DFT results

formula	symmetry	method	result
Na2AgUSe4	No. 10	r2SCAN+rVV10	unit cell volume (Z = 1) 193.2 Å³
CsFeO2	No. 122	PBE+U	unit cell volume 305.0 Å³; number of atoms in the cell 16
LuNbO3	No. 46	r2SCAN	unit cell volume 487.6 Å³; number of formula units Z 8
Ca2LaFeO6	No. 148	PBE	unit cell volume (hexagonal axes, 30 atoms) 405.5 Å³